DFT results

Pb2Cd2SnSe5 [R-3m]
functional: PET-OMAD-S (machine-learned potential)
volume of the conventional unit cell (hexagonal axes, Z = 3): 763.4 Å³

Pd3AgCu2 [P4/mmm]
functional: SG4
cell volume V (6 atoms): 83.24 Å³
volume per atom: 13.87 Å³

Sr2CuO3 [Immm]
functional: MACE-MPA-0 (machine-learned potential)
conventional cell volume (Z = 2): 179.3 Å³

Cu5AgSi [P4/mmm]
functional: PET-OMat-S (machine-learned potential)
volume of the conventional unit cell (7 atoms): 95.58 Å³